Simulation summary

When Cu₃Al (I4/mmm) is calculated with PBEsol, the cell volume V is 95.63 Å³, the number of formula units Z is 2 and the volume per atom is 11.95 Å³. We ran r²SCAN+rVV10 on Zn₃Te₂Se (Imm2) and found that its cell volume V is 313.4 Å³, its number of formula units Z is 2 and its volume per atom is 26.12 Å³. When RhCu5 (C2/m) is calculated with r2SCAN, the cell volume V (Z = 2) is 143.0 Å³. We ran HSE06+D3(BJ) on HgTe (Pnma) and found that its cell volume V (8 atoms) is 248.6 Å³.